Computed values

## CCo2CrGa (space group P4/mmm, No. 123)
r2SCAN results
main component V_zz of the EFG tensor at Cr: -10.6 ×10²¹ V/m²
EFG asymmetry (Cr): 0.00
Cr quadrupolar coupling constant C_Q (absolute value): 38.5 MHz
Cr NQR frequency ν_NQR (highest line): 19.2 MHz
main component V_zz of the EFG tensor at Co: 4.67 ×10²¹ V/m²
EFG asymmetry (Co): 0.52

## Ca2YIrO6 (space group P21/c)
r2SCAN results
main component V_zz of the EFG tensor at Ca: -2.50 ×10²¹ V/m²
EFG asymmetry (Ca): 0.47
Ca quadrupolar coupling constant C_Q (absolute value): 2.47 MHz
Ca NQR frequency ν_NQR (highest line): 0.516 MHz
main component V_zz of the EFG tensor at Y: 2.26 ×10²¹ V/m²
EFG asymmetry (Y): 0.71

## Br6KLaPu (space group P-31c, No. 163)
r2SCAN+U results
main component V_zz of the EFG tensor at K: 0.169 ×10²¹ V/m²
EFG asymmetry (K): 0.00
K quadrupolar coupling constant C_Q (absolute value): 0.247 MHz
K NQR frequency ν_NQR (highest line): 0.123 MHz
main component V_zz of the EFG tensor at La: 1.33 ×10²¹ V/m²
EFG asymmetry (La): 0.00

## Ag4MgZn2 (space group I4/mmm, No. 139)
r2SCAN results
main component V_zz of the EFG tensor at Mg: 0.46 ×10²¹ V/m²
EFG asymmetry (Mg): 0.03
Mg quadrupolar coupling constant C_Q (absolute value): 2.23 MHz
Mg NQR frequency ν_NQR (highest line): 0.668 MHz
main component V_zz of the EFG tensor at Ag: 6.07 ×10²¹ V/m²
EFG asymmetry (Ag): 0.47

## CaMg4Pt2 (space group P42/mnm)
r2SCAN results
main component V_zz of the EFG tensor at Ca: -1.70 ×10²¹ V/m²
EFG asymmetry (Ca): 0.74
Ca quadrupolar coupling constant C_Q (absolute value): 1.68 MHz
Ca NQR frequency ν_NQR (highest line): 0.340 MHz
main component V_zz of the EFG tensor at Mg: 1.80 ×10²¹ V/m²
EFG asymmetry (Mg): 0.44

## AlFe8Ti3 (space group P3m1, No. 156)
r2SCAN results
main component V_zz of the EFG tensor at Al: -0.04 ×10²¹ V/m²

## Ni2PdTe2 (space group C2/c)
r2SCAN results
main component V_zz of the EFG tensor at Ni: -1.97 ×10²¹ V/m²
EFG asymmetry (Ni): 0.58
Ni quadrupolar coupling constant C_Q (absolute value): 7.71 MHz
Ni NQR frequency ν_NQR (highest line): 4.07 MHz
main component V_zz of the EFG tensor at Pd: -6.26 ×10²¹ V/m²
EFG asymmetry (Pd): 0.72

## P2S7ScTl2 (space group C2, No. 5)
r2SCAN+rVV10 results
main component V_zz of the EFG tensor at Sc: -2.40 ×10²¹ V/m²
EFG asymmetry (Sc): 0.42
Sc quadrupolar coupling constant C_Q (absolute value): 12.8 MHz
Sc NQR frequency ν_NQR (highest line): 2.69 MHz

## MgTiO(BO3) (space group P21/c)
r2SCAN+U results
main component V_zz of the EFG tensor at Mg: -0.66 ×10²¹ V/m²
EFG asymmetry (Mg): 0.88
Mg quadrupolar coupling constant C_Q (absolute value): 3.18 MHz
Mg NQR frequency ν_NQR (highest line): 0.857 MHz
main component V_zz of the EFG tensor at Ti: 5.21 ×10²¹ V/m²
EFG asymmetry (Ti): 0.34

## Mn2Te4Zn (space group Fd-3m, No. 227)
r2SCAN+rVV10 results
main component V_zz of the EFG tensor at Zn: 0.00 ×10²¹ V/m²
main component V_zz of the EFG tensor at Mn: 0.25 ×10²¹ V/m²
EFG asymmetry (Mn): 0.00
Mn quadrupolar coupling constant C_Q (absolute value): 1.98 MHz
Mn NQR frequency ν_NQR (highest line): 0.595 MHz
main component V_zz of the EFG tensor at Te: 5.75 ×10²¹ V/m²

## Y4PtSe2S (space group P2/m)
r2SCAN results
main component V_zz of the EFG tensor at S: -1.44 ×10²¹ V/m²
EFG asymmetry (S): 0.75
S quadrupolar coupling constant C_Q (absolute value): 2.42 MHz
S NQR frequency ν_NQR (highest line): 1.32 MHz

## GaMg2SrZn (space group I4mm, No. 107)
r2SCAN results
main component V_zz of the EFG tensor at Ga: 0.93 ×10²¹ V/m²
EFG asymmetry (Ga): 0.00
Ga quadrupolar coupling constant C_Q (absolute value): 3.84 MHz
Ga NQR frequency ν_NQR (highest line): 1.92 MHz

## IrNV2 (space group R-3m, No. 166)
r2SCAN results
main component V_zz of the EFG tensor at V: -0.98 ×10²¹ V/m²
EFG asymmetry (V): 0.00
V quadrupolar coupling constant C_Q (absolute value): 1.23 MHz
V NQR frequency ν_NQR (highest line): 0.264 MHz
main component V_zz of the EFG tensor at N: 0.26 ×10²¹ V/m²
EFG asymmetry (N): 0.00

## Br2ClInSr (space group P21/m, No. 11)
r2SCAN+rVV10 results
main component V_zz of the EFG tensor at Sr: 0.49 ×10²¹ V/m²
EFG asymmetry (Sr): 0.44
Sr quadrupolar coupling constant C_Q (absolute value): 3.58 MHz
Sr NQR frequency ν_NQR (highest line): 0.588 MHz
main component V_zz of the EFG tensor at In: 3.86 ×10²¹ V/m²
EFG asymmetry (In): 0.76

## Au3Mn2Pd2 (space group C2/m, No. 12)
r2SCAN results
main component V_zz of the EFG tensor at Mn: 0.64 ×10²¹ V/m²
EFG asymmetry (Mn): 0.48
Mn quadrupolar coupling constant C_Q (absolute value): 5.10 MHz
Mn NQR frequency ν_NQR (highest line): 1.47 MHz
main component V_zz of the EFG tensor at Pd: 2.64 ×10²¹ V/m²
EFG asymmetry (Pd): 0.69

## AlAu6Ti (space group C2/m, No. 12)
r2SCAN results
main component V_zz of the EFG tensor at Ti: 2.00 ×10²¹ V/m²
EFG asymmetry (Ti): 0.54
Ti quadrupolar coupling constant C_Q (absolute value): 12.0 MHz
Ti NQR frequency ν_NQR (highest line): 2.49 MHz
main component V_zz of the EFG tensor at Al: 1.22 ×10²¹ V/m²
EFG asymmetry (Al): 0.98

## CdCl8Li2Pu (space group P2/m, No. 10)
r2SCAN+U results
main component V_zz of the EFG tensor at Li: 0.081 ×10²¹ V/m²
EFG asymmetry (Li): 0.38
Li quadrupolar coupling constant C_Q (absolute value): 0.078 MHz
Li NQR frequency ν_NQR (highest line): 0.040 MHz
main component V_zz of the EFG tensor at Cd: -11.0 ×10²¹ V/m²
EFG asymmetry (Cd): 0.24

## NaTlMgF6 (space group P42nm)
r2SCAN results
main component V_zz of the EFG tensor at Na: 0.57 ×10²¹ V/m²
EFG asymmetry (Na): 0.74
Na quadrupolar coupling constant C_Q (absolute value): 1.44 MHz
Na NQR frequency ν_NQR (highest line): 0.784 MHz
main component V_zz of the EFG tensor at Tl: 9.50 ×10²¹ V/m²
EFG asymmetry (Tl): 0.66

## monoclinic K1.5Na0.5CrO4
r2SCAN results
main component V_zz of the EFG tensor at Na: -0.56 ×10²¹ V/m²
EFG asymmetry (Na): 0.22
Na quadrupolar coupling constant C_Q (absolute value): 1.41 MHz
Na NQR frequency ν_NQR (highest line): 0.712 MHz
main component V_zz of the EFG tensor at Cr: -1.56 ×10²¹ V/m²
EFG asymmetry (Cr): 0.69

## GaPtTa (space group P63/mmc, No. 194)
r2SCAN results
main component V_zz of the EFG tensor at Ta: -34.0 ×10²¹ V/m²
EFG asymmetry (Ta): 0.00
Ta quadrupolar coupling constant C_Q (absolute value): 2608 MHz
Ta NQR frequency ν_NQR (highest line): 559 MHz
main component V_zz of the EFG tensor at Ga: 8.32 ×10²¹ V/m²
EFG asymmetry (Ga): 0.00

## C4H4CdN6S4 (space group C2/c, No. 15)
r2SCAN+rVV10 results
main component V_zz of the EFG tensor at Cd: -7.53 ×10²¹ V/m²
EFG asymmetry (Cd): 0.16

## GeKTe3Tl (space group P-1, No. 2)
r2SCAN+rVV10 results
main component V_zz of the EFG tensor at Ge: 5.25 ×10²¹ V/m²
EFG asymmetry (Ge): 0.74
Ge quadrupolar coupling constant C_Q (absolute value): 24.9 MHz
Ge NQR frequency ν_NQR (highest line): 3.96 MHz

## FeNPtV2 (space group P4/mmm, No. 123)
r2SCAN results
main component V_zz of the EFG tensor at V: -6.10 ×10²¹ V/m²
EFG asymmetry (V): 0.47
V quadrupolar coupling constant C_Q (absolute value): 7.67 MHz
V NQR frequency ν_NQR (highest line): 1.60 MHz
main component V_zz of the EFG tensor at Fe: -2.95 ×10²¹ V/m²
EFG asymmetry (Fe): 0.00

## Ag2La2Sr (space group Cmcm, No. 63)
r2SCAN results
main component V_zz of the EFG tensor at Sr: -1.85 ×10²¹ V/m²
EFG asymmetry (Sr): 0.88
Sr quadrupolar coupling constant C_Q (absolute value): 13.6 MHz
Sr NQR frequency ν_NQR (highest line): 2.12 MHz